Calculated properties

r2SCAN+rVV10 run on Cd2Sn2Sb3As (C2), at 600 K finished: 100 × F_cubic/F_harmonic at classical thermal displacements = 28, four-phonon share of heat-carrying phonon scattering in per cent = 28, coherences' conductivity κC as a percentage of total lattice thermal conductivity = 6
r²SCAN run on MnZr3Sc3As2 (P-62m) finished: ε″ (interband, 0.5 eV) = 46, ε″ (interband, 0.75 eV) = 49, ε″ (interband, 1 eV) = 39, ε″ (interband, 1.25 eV) = 28, ε″ (interband, 1.5 eV) = 24, ε″ (interband, 2 eV) = 18
HSE06 run on ordered CdTe0.75Se0.25 (P-43m) finished: calculated electronic band gap = 1.44 eV
r2SCAN shifted to the HSE06 gap run on TlScSe2O8 (C2/m) finished: n∞ = 1.76, ε∞ = 3.10, n(589 nm) = 1.79, Δn(λ → ∞) = 0.036, birefringence value (Δn) at λ = 589 nm = 0.037, Vd = 38
PBEsol+DMFT run on Co2Rh (Fd-3m), Ir_Rh, substitution level 1/8 finished: largest paramagnetic-state d-shell local moment at long times = 0.878 Bohr magnetons, max. instantaneous d moment = 1.656 Bohr magnetons
r2SCAN+rVV10 run on Ti2WTa3C6 (P-3m1), uniaxial strain ∥ [11-20]: +1% finished: cell volume per atom = 10.7 Å³/atom
r²SCAN run on Sc4SiPS2 (I-4m2), (100) surface, 7.9 Å film (remark: doubtful) finished: electronic density of states near the Fermi level (within about 0.2 eV) = 0.280 states/eV per atom
r2SCAN+U run on MnMg4O5 (C2/m) finished: CBM effective mass = 0.37 mₑ
GGA-PBEsol run on Sb2O3 (Pccn) finished: average ε∞ = 5.598, zero-frequency electronic refractive index (directional average) = 2.366; vs measured: refractive index 2.35 (orthorhombic, at 589 nm)
r2SCAN with HSE06 band edges run on NaErS2 (R-3m), interstitial Na, in the growth that favours it most finished: charge-state +1 formation energy (EF at the VB maximum) = -1.52 eV, charge-state 0 formation energy (EF at the VB maximum) = 1.68 eV
r2SCAN+U run on BaCo3O6 (C2/m) finished: electron effective mass for density of states calculations = 14 mₑ, effective DOS Nc (T = 300 K) = 1.4e+21 cm⁻³, splitting between the lowest CB and the next like-spin CB = 0.18 eV, hole effective mass mp* = 4.7 mₑ, hole DOS mass mdh = 6.9 mₑ, effective DOS Nv (T = 300 K) = 4.5e+20 cm⁻³
vdW-DF-cx run on IrPtSn4 (P4/mmm) (remark: doubtful: it includes the strain energy of another functional's geometry) finished: formation enthalpy = -0.43 eV/atom
MVS run on Ca2HFBr2 (P-4m2) finished: CBM effective mass = 0.73 mₑ
r2SCAN shifted to the HSE06 gap run on ReYNa2N4 (I212121) finished: na(589 nm) = 2.47, b-axis refractive index at 589 nm = 2.56, refractive index along the c axis at 589 nm = 2.66
r²SCAN run on HfInCuSeS2 (Cmcm) finished: highest polar LO phonon frequency = 304 cm^-1
OFR2 run on Zr2TeSe6 (C2/m) finished: calculated electronic band gap = 0.80 eV
r²SCAN run on La5N4F (Immm) finished: ε″ (interband, 0.5 eV) = 29, ε″ (interband, 0.75 eV) = 6.4, ε″ (interband, 1 eV) = 2.6, ε″ (interband, 1.25 eV) = 1.2, ε″ (interband, 1.5 eV) = 0.67, ε″ (interband, 2 eV) = 0.75
r²SCAN run on Cu2SrF6 (C2/m) finished: 11 component of the elastic stiffness tensor in Voigt notation = 78.8 GPa, 12 component of the elastic stiffness tensor in Voigt notation = 43.4 GPa, 13 component of the elastic stiffness tensor in Voigt notation = 49.3 GPa, 22 component of the elastic stiffness tensor in Voigt notation = 123 GPa, 23 component of the elastic stiffness tensor in Voigt notation = 49.7 GPa, 33 component of the elastic stiffness tensor in Voigt notation = 73.1 GPa
PBEsol+DMFT run on CoMnF6 (R-3) (remark: not the ground state) finished: largest paramagnetic-state d-shell local moment at long times = 2.958 Bohr magnetons, max. instantaneous d moment = 3.076 Bohr magnetons
r2SCAN+rVV10 shifted to the HSE06 gap run on UIn2I4Cl2 (C2/m) finished: n∞ = 2.16, ε∞ = 4.67, n(589 nm) = 2.27, Δn(λ → ∞) = 0.066, birefringence value (Δn) at λ = 589 nm = 0.077, direct absorption onset at α = 1 μm⁻¹ = 2.45 eV
r2SCAN+U+rVV10 run on NiBiY2O6 (P1) (remark: the magnetic order is undecided) finished: magnetic moment = 0.07 μB per atom
GGA-PBEsol run on LiNbO3-type SnZnO3 finished: magnetic moment = 0.00 μB per atom
r²SCAN run on ScNi2Si2 (I4/mmm), (001) surface, ending in half a plane of Sc over Si finished: surface energy σ = 1.98 J/m²
HISS+SOC run on Hg2ZnSSe2 (Imm2) finished: cell volume per atom = 25.2 Å³/atom